At the r2SCAN+rVV10 level, orthorhombic Rb₂MnSe₃ in Cmcm, #63 shows a DOS at the Fermi level of 0.093 per eV per atom.

According to r2SCAN, monoclinic Mn₂Pd₂Au₅ in Cc, #9 has a DOS at the Fermi level of 0.25 per eV per atom.

At the r2SCAN level, monoclinic Sr₃Ca₇Ag₄ in C2/m, #12 shows a DOS at the Fermi level of 0.83 per eV per atom.

At the r2SCAN level, monoclinic La₅Al₄ in C2/m, #12 shows a DOS at the Fermi level of 0.65 per eV per atom.

At the r2SCAN level, Sr3Ni2Ge4 in C2/m shows a DOS at the Fermi level of 0.38 per eV per atom.

At the r2SCAN level, tetragonal Cu₅ZnGa₂ in I4/mmm, #139 shows a DOS at the Fermi level of 0.24 per eV per atom.

At the r2SCAN level, tetragonal Sr₂NiRh₃Sb₄ in P4̄m2, #115 shows a DOS at the Fermi level of 0.55 per eV per atom.

According to r2SCAN, CrB-type nickel monoboride has a DOS at the Fermi level of 0.26 per eV per atom.

According to r2SCAN, Y3Pd2Ag in P4/mmm has a DOS at the Fermi level of 0.62 per eV per atom.

At the r2SCAN level, monoclinic Sr₂MgReN₄ in P2₁/m, #11 shows a DOS at the Fermi level of 0.14 per eV per atom.

At the r2SCAN+rVV10 level, tetragonal CaLa₂P₂ in P4/mbm, #127 shows a DOS at the Fermi level of 0.33 per eV per atom.

At the r2SCAN level, hexagonal CaAuAs in P6₃/mmc, #194 shows a DOS at the Fermi level of 0.030 per eV per atom.

At the r2SCAN level, triclinic Ba₂GaF₈ in P1̄, #2 shows a DOS at the Fermi level of 0.61 per eV per atom.

At the r2SCAN level, hexagonal Ni₂ZrGa in P6₃/mmc, #194 shows a DOS at the Fermi level of 0.63 per eV per atom.

According to r2SCAN, HfNbC2 in R-3m has a DOS at the Fermi level of 0.31 per eV per atom.

At the r2SCAN level, BaSrPd4In2 in P-6m2 shows a DOS at the Fermi level of 0.49 per eV per atom.

According to r2SCAN+rVV10, rhombohedral Ag₆SbBr₁₂ in R3̄, #148 has a DOS at the Fermi level of 0.36 per eV per atom.

At the r2SCAN level, orthorhombic Sc₈InGa₂ in Immm, #71 shows a DOS at the Fermi level of 0.58 per eV per atom.

At the r2SCAN+rVV10 level, monoclinic Sc₆Bi₃Sb₂Te in C2/m, #12 shows a DOS at the Fermi level of 0.25 per eV per atom.

At the r2SCAN level, hexagonal Zr₆FeAl₂ in P6̄2m, #189 shows a DOS at the Fermi level of 0.98 per eV per atom.

According to r2SCAN, monoclinic YMg₃Co in P2₁/m, #11 has a DOS at the Fermi level of 0.56 per eV per atom.

At the r2SCAN level, monoclinic Ag₄AuIn in C2/m, #12 shows a DOS at the Fermi level of 0.28 per eV per atom.

At the r2SCAN level, monoclinic CaGeSi in P2/m, #10 shows a DOS at the Fermi level of 0.17 per eV per atom.

At the r2SCAN+rVV10 level, orthorhombic MnAuInTe₃ in Cmcm, #63 shows a DOS at the Fermi level of 0.31 per eV per atom.